Crystal	Symmetry	System	Method	Phonon-limited resistivity at 300 K along the best direction in r2SCAN, with any correction for spin-orbit coupling [μΩ cm]	Ratio of the highest to the lowest resistivity by direction in r2SCAN, with any correction for spin-orbit coupling	Phonon-limited resistivity at 77 K by Ziman's formula [μΩ cm]	Rise of the phonon-limited resistivity with temperature at 300 K in r2SCAN, with any correction for spin-orbit coupling [% per K]	Drude lifetime of the electrons at 300 K in r2SCAN, with any correction for spin-orbit coupling [fs]	Plasma energy in r2SCAN, with any correction for spin-orbit coupling [eV]
K1 Zn13	#226	spin-orbit: if heavy	DFT (r2SCAN)	14.02	1.00	2.38	0.356	26.6	3.62
Li1 Ni3 Zn2	#164	spin-orbit: if heavy	DFT (r2SCAN)	4.99	1.29	0.91	0.363	37.5	4.92